[HSEsol] Ag2PbSiSe2Te2 (space group C2, monoclinic): calculated band gap = 1.32 eV
[HSE06 hybrid DFT] NaBiCoCl6 (space group P-31c, trigonal): calculated band gap = 4.09 eV
[DSH] Na2SrPbCl6 (space group R3): calculated band gap = 6.95 eV
[HSE06 hybrid DFT] BaCuCrTe3 (space group P21/m): calculated band gap = 0.58 eV